Computed values

Task: estimate the optB88-vdW result for monoclinic Tl2CeP2S7 (#14).
Answer: spin moment of Ce 0.96 μB

Task: estimate the vdW-DF3-opt2 result for CePt2 (Fd-3m).
Answer: spin moment of Ce 0.68 μB